Simulation summary

Q: What does Boltzmann equation in r²SCAN give for ZnBeSe2 in I-42d (temperature: 300)?
A: The mean phonon thermal conductivity at 300 K calculated with the r2SCAN functional is 17.9 W m⁻¹ K⁻¹, the lattice thermal conductivity along the least conductive direction at 300 K (BTE, r2SCAN) is 17.78 W m⁻¹ K⁻¹, the lattice thermal conductivity anisotropy ratio κ_max/κ_min at 300 K (BTE, r2SCAN) is 1.02, the r2SCAN Boltzmann-equation mean phonon linewidth relative to frequency at 300 K is 0.60 % and the wave-like tunneling fraction of the lattice thermal conductivity at 300 K from the Boltzmann transport equation with r2SCAN is 1.00 %.

Task: estimate the Boltzmann equation in r²SCAN result for MgMnTeO6 in P42nm (temperature: 300) (remark: without scattering by spins).
Answer: mean phonon thermal conductivity at 300 K calculated with the r2SCAN functional 25.9 W m⁻¹ K⁻¹, lattice thermal conductivity along the least conductive direction at 300 K (BTE, r2SCAN) 23.71 W m⁻¹ K⁻¹ and lattice thermal conductivity anisotropy ratio κ_max/κ_min at 300 K (BTE, r2SCAN) 1.28

Task: estimate the Boltzmann equation in r²SCAN result for rhombohedral PaAcO4 in R-3m, #166 (temperature: 300).
Answer: mean phonon thermal conductivity at 300 K calculated with the r2SCAN functional 7.2 W m⁻¹ K⁻¹, lattice thermal conductivity along the least conductive direction at 300 K (BTE, r2SCAN) 6.21 W m⁻¹ K⁻¹, lattice thermal conductivity anisotropy ratio κ_max/κ_min at 300 K (BTE, r2SCAN) 1.47, r2SCAN Boltzmann-equation mean phonon linewidth relative to frequency at 300 K 2.56 % and wave-like tunneling fraction of the lattice thermal conductivity at 300 K from the Boltzmann transport equation with r2SCAN 3.67 %

Q: What does Boltzmann equation in r²SCAN give for trigonal AlYTeO6 in P312, #149 (temperature: 300)?
A: The mean phonon thermal conductivity at 300 K calculated with the r2SCAN functional is 13.0 W m⁻¹ K⁻¹, the lattice thermal conductivity along the least conductive direction at 300 K (BTE, r2SCAN) is 10.96 W m⁻¹ K⁻¹, the lattice thermal conductivity anisotropy ratio κ_max/κ_min at 300 K (BTE, r2SCAN) is 1.27, the r2SCAN Boltzmann-equation mean phonon linewidth relative to frequency at 300 K is 0.89 % and the wave-like tunneling fraction of the lattice thermal conductivity at 300 K from the Boltzmann transport equation with r2SCAN is 1.34 %.